{"compound": "orthorhombic Bi2Ba2O7", "space_group": "Imma, no. 74", "method": "r2SCAN", "vibrational entropy at 50 K [J/(mol K)]": 31, "vibrational entropy at 100 K [J/(mol K)]": 91, "vibrational entropy at 200 K [J/(mol K)]": 201, "vibrational entropy at 298 K [J/(mol K)]": 286, "vibrational entropy at 600 K [J/(mol K)]": 460, "vibrational entropy at 1000 K [J/(mol K)]": 596}
{"compound": "cubic MnMg6Se8", "space_group": "Fm-3m, no. 225", "method": "r2SCAN", "vibrational entropy at 50 K [J/(mol K)]": 42, "vibrational entropy at 100 K [J/(mol K)]": 156, "vibrational entropy at 200 K [J/(mol K)]": 356, "vibrational entropy at 298 K [J/(mol K)]": 492, "vibrational entropy at 600 K [J/(mol K)]": 746, "vibrational entropy at 1000 K [J/(mol K)]": 934}
{"compound": "trigonal MoPdBaO6", "space_group": "P312, no. 149", "method": "r2SCAN", "vibrational entropy at 50 K [J/(mol K)]": 22.5, "vibrational entropy at 100 K [J/(mol K)]": 61.2, "vibrational entropy at 200 K [J/(mol K)]": 134.1, "vibrational entropy at 298 K [J/(mol K)]": 196.2, "vibrational entropy at 600 K [J/(mol K)]": 331.2, "vibrational entropy at 1000 K [J/(mol K)]": 440.1}
{"compound": "orthorhombic Ga2BaTe2S2", "space_group": "Cccm, no. 66", "method": "r²SCAN+rVV10", "vibrational entropy at 50 K [J/(mol K)]": 46.9, "vibrational entropy at 100 K [J/(mol K)]": 111.3, "vibrational entropy at 200 K [J/(mol K)]": 206.5, "vibrational entropy at 298 K [J/(mol K)]": 270.2, "vibrational entropy at 600 K [J/(mol K)]": 388.5, "vibrational entropy at 1000 K [J/(mol K)]": 476.7}
{"compound": "orthorhombic CoCO3 (cobalt carbonate)", "space_group": "Pnma, no. 62", "lab value": "CoCO3 (hexagonal, R-3c): standard entropy = 89 J/(mol K)", "method": "r²SCAN+U", "vibrational entropy at 50 K [J/(mol K)]": 3.5, "vibrational entropy at 100 K [J/(mol K)]": 17.0, "vibrational entropy at 200 K [J/(mol K)]": 50.0, "vibrational entropy at 298 K [J/(mol K)]": 77.5, "vibrational entropy at 600 K [J/(mol K)]": 141.0, "vibrational entropy at 1000 K [J/(mol K)]": 197.0}
{"compound": "CsHSO4", "space_group": "P21/c", "method": "r2SCAN", "vibrational entropy at 50 K [J/(mol K)]": 34.3, "vibrational entropy at 100 K [J/(mol K)]": 73.5, "vibrational entropy at 200 K [J/(mol K)]": 126.7, "vibrational entropy at 298 K [J/(mol K)]": 165.2, "vibrational entropy at 600 K [J/(mol K)]": 252.0, "vibrational entropy at 1000 K [J/(mol K)]": 328.3}
{"compound": "hexagonal Pt3FeO8", "space_group": "P6_3mc, no. 186", "method": "r2SCAN", "vibrational entropy at 50 K [J/(mol K)]": 13, "vibrational entropy at 100 K [J/(mol K)]": 48, "vibrational entropy at 200 K [J/(mol K)]": 128, "vibrational entropy at 298 K [J/(mol K)]": 205, "vibrational entropy at 600 K [J/(mol K)]": 380, "vibrational entropy at 1000 K [J/(mol K)]": 524}
{"compound": "rhombohedral NiBi2GeO6", "space_group": "R3, no. 146", "method": "r²SCAN+U", "vibrational entropy at 50 K [J/(mol K)]": 22, "vibrational entropy at 100 K [J/(mol K)]": 66, "vibrational entropy at 200 K [J/(mol K)]": 154, "vibrational entropy at 298 K [J/(mol K)]": 227, "vibrational entropy at 600 K [J/(mol K)]": 381, "vibrational entropy at 1000 K [J/(mol K)]": 504}
{"compound": "marcasite-type RuSb2", "space_group": "Pnnm", "method": "r2SCAN", "vibrational entropy at 50 K [J/(mol K)]": 8.1, "vibrational entropy at 100 K [J/(mol K)]": 31.5, "vibrational entropy at 200 K [J/(mol K)]": 72.0, "vibrational entropy at 298 K [J/(mol K)]": 99.3, "vibrational entropy at 600 K [J/(mol K)]": 150.3, "vibrational entropy at 1000 K [J/(mol K)]": 188.1}
{"compound": "monoclinic BeHgTe2", "space_group": "Cm, no. 8", "method": "r²SCAN+rVV10", "vibrational entropy at 50 K [J/(mol K)]": 34.8, "vibrational entropy at 100 K [J/(mol K)]": 72.8, "vibrational entropy at 200 K [J/(mol K)]": 124.8, "vibrational entropy at 298 K [J/(mol K)]": 160.0, "vibrational entropy at 600 K [J/(mol K)]": 226.4, "vibrational entropy at 1000 K [J/(mol K)]": 276.4}
{"compound": "TlCd(NO2)3", "space_group": "R3", "method": "r2SCAN", "vibrational entropy at 50 K [J/(mol K)]": 53, "vibrational entropy at 100 K [J/(mol K)]": 125, "vibrational entropy at 200 K [J/(mol K)]": 234, "vibrational entropy at 298 K [J/(mol K)]": 308, "vibrational entropy at 600 K [J/(mol K)]": 460, "vibrational entropy at 1000 K [J/(mol K)]": 586}
{"compound": "LaFeSi", "space_group": "P4/nmm", "method": "r2SCAN", "vibrational entropy at 50 K [J/(mol K)]": 11.7, "vibrational entropy at 100 K [J/(mol K)]": 35.4, "vibrational entropy at 200 K [J/(mol K)]": 73.8, "vibrational entropy at 298 K [J/(mol K)]": 100.5, "vibrational entropy at 600 K [J/(mol K)]": 150.6, "vibrational entropy at 1000 K [J/(mol K)]": 188.4}
{"compound": "monoclinic OsO3F2 (osmium trioxide difluoride)", "space_group": "P2_1/c, no. 14", "method": "r²SCAN+rVV10", "vibrational entropy at 50 K [J/(mol K)]": 16.2, "vibrational entropy at 100 K [J/(mol K)]": 42.6, "vibrational entropy at 200 K [J/(mol K)]": 91.8, "vibrational entropy at 298 K [J/(mol K)]": 131.4, "vibrational entropy at 600 K [J/(mol K)]": 217.8, "vibrational entropy at 1000 K [J/(mol K)]": 289.2}
{"compound": "cubic Ca2NF (calcium nitride fluoride)", "space_group": "Fd-3m, no. 227", "method": "r2SCAN", "vibrational entropy at 50 K [J/(mol K)]": 4.0, "vibrational entropy at 100 K [J/(mol K)]": 22.0, "vibrational entropy at 200 K [J/(mol K)]": 63.2, "vibrational entropy at 298 K [J/(mol K)]": 95.2, "vibrational entropy at 600 K [J/(mol K)]": 159.6, "vibrational entropy at 1000 K [J/(mol K)]": 209.6}
{"compound": "orthorhombic AlGaN2", "space_group": "Pmc2_1, no. 26", "method": "r2SCAN", "vibrational entropy at 50 K [J/(mol K)]": 1.2, "vibrational entropy at 100 K [J/(mol K)]": 8.4, "vibrational entropy at 200 K [J/(mol K)]": 29.6, "vibrational entropy at 298 K [J/(mol K)]": 51.6, "vibrational entropy at 600 K [J/(mol K)]": 106.0, "vibrational entropy at 1000 K [J/(mol K)]": 153.2}
{"compound": "hexagonal Tc2Th", "space_group": "P6_3/mmc, no. 194", "method": "r2SCAN", "vibrational entropy at 50 K [J/(mol K)]": 17.7, "vibrational entropy at 100 K [J/(mol K)]": 48.3, "vibrational entropy at 200 K [J/(mol K)]": 92.1, "vibrational entropy at 298 K [J/(mol K)]": 120.3, "vibrational entropy at 600 K [J/(mol K)]": 171.6, "vibrational entropy at 1000 K [J/(mol K)]": 209.7}
{"compound": "C10H6CoN6NaO8", "space_group": "P-1", "method": "r²SCAN+rVV10", "vibrational entropy at 50 K [J/(mol K)]": 38, "vibrational entropy at 100 K [J/(mol K)]": 118, "vibrational entropy at 200 K [J/(mol K)]": 269, "vibrational entropy at 298 K [J/(mol K)]": 397, "vibrational entropy at 600 K [J/(mol K)]": 720, "vibrational entropy at 1000 K [J/(mol K)]": 1037}
{"compound": "stibnite antimony trisulfide (Sb2S3)", "lab value": "standard entropy = 182 J/(mol K) (orthorhombic)", "method": "r²SCAN+rVV10", "vibrational entropy at 50 K [J/(mol K)]": 26.5, "vibrational entropy at 100 K [J/(mol K)]": 67.5, "vibrational entropy at 200 K [J/(mol K)]": 132.5, "vibrational entropy at 298 K [J/(mol K)]": 177.5, "vibrational entropy at 600 K [J/(mol K)]": 261.5, "vibrational entropy at 1000 K [J/(mol K)]": 324.5}
{"compound": "monoclinic Mg2BN2Br", "space_group": "C2/c, no. 15", "method": "r2SCAN", "vibrational entropy at 50 K [J/(mol K)]": 11.4, "vibrational entropy at 100 K [J/(mol K)]": 36.6, "vibrational entropy at 200 K [J/(mol K)]": 84.6, "vibrational entropy at 298 K [J/(mol K)]": 124.2, "vibrational entropy at 600 K [J/(mol K)]": 208.8, "vibrational entropy at 1000 K [J/(mol K)]": 279.0}
{"compound": "ZnNiP2O7", "space_group": "P-1", "method": "r²SCAN+U", "vibrational entropy at 50 K [J/(mol K)]": 9, "vibrational entropy at 100 K [J/(mol K)]": 40, "vibrational entropy at 200 K [J/(mol K)]": 111, "vibrational entropy at 298 K [J/(mol K)]": 175, "vibrational entropy at 600 K [J/(mol K)]": 322, "vibrational entropy at 1000 K [J/(mol K)]": 450}
{"compound": "SbBO3", "space_group": "Cc", "method": "r²SCAN+rVV10", "vibrational entropy at 50 K [J/(mol K)]": 12.5, "vibrational entropy at 100 K [J/(mol K)]": 34.0, "vibrational entropy at 200 K [J/(mol K)]": 71.0, "vibrational entropy at 298 K [J/(mol K)]": 100.5, "vibrational entropy at 600 K [J/(mol K)]": 167.0, "vibrational entropy at 1000 K [J/(mol K)]": 224.5}
{"compound": "orthorhombic BaZnO2 (barium zincate)", "space_group": "Cmcm, no. 63", "method": "r2SCAN", "vibrational entropy at 50 K [J/(mol K)]": 10.4, "vibrational entropy at 100 K [J/(mol K)]": 34.4, "vibrational entropy at 200 K [J/(mol K)]": 77.6, "vibrational entropy at 298 K [J/(mol K)]": 110.4, "vibrational entropy at 600 K [J/(mol K)]": 174.8, "vibrational entropy at 1000 K [J/(mol K)]": 224.4}
{"compound": "cubic praseodymium(III) oxide (Pr2O3)", "lab value": "Pr2O3 (La2O3 type, P-3m1): standard entropy = 37.9 cal/(mol K) (298 K)", "method": "r2SCAN", "vibrational entropy at 50 K [J/(mol K)]": 9.0, "vibrational entropy at 100 K [J/(mol K)]": 32.0, "vibrational entropy at 200 K [J/(mol K)]": 80.0, "vibrational entropy at 298 K [J/(mol K)]": 119.0, "vibrational entropy at 600 K [J/(mol K)]": 198.0, "vibrational entropy at 1000 K [J/(mol K)]": 260.0}
{"compound": "CaScO(BO3)", "space_group": "Pnma", "method": "r2SCAN", "vibrational entropy at 50 K [J/(mol K)]": 4.9, "vibrational entropy at 100 K [J/(mol K)]": 23.1, "vibrational entropy at 200 K [J/(mol K)]": 70.0, "vibrational entropy at 298 K [J/(mol K)]": 112.7, "vibrational entropy at 600 K [J/(mol K)]": 208.6, "vibrational entropy at 1000 K [J/(mol K)]": 290.5}